Computed values

formula  symmetry  theory  Curie temperature without 4f moments [K]  mean field temperature without 4f moments [K]  Curie Weiss temperature without 4f moments [K]  magnon bandwidth [meV]  spin wave stiffness [meV Å²]  exchange stiffness [pJ/m]
SmMnO3  #62  r2SCAN+U  132  210  210  57  49  1.3